The (11-20) surface of RbK5As2 in P3m1 (14.4 Å film) was studied in r²SCAN, where its surface electron affinity equals 2.01 eV. Mg substituting for Si in CdI2-type SiS2 in P-3m1 (4.17% Mg) was studied in r2SCAN-L, where its computed widest DOS gap near the Fermi level EF equals 1.361 eV and its computed electronic gap between occupied and empty levels equals 0.000 eV.